| formula | space group | theory | calculated density [g/cc] | energy above the convex hull of competing phases [meV per atom] | cohesive energy per atom [eV/atom] | density of states at the Fermi level [per eV per atom] |
|---|---|---|---|---|---|---|
| CoPtBe2 | Fm-3m | r2SCAN | 11.23 | -50 | 5.06 | 0.22 |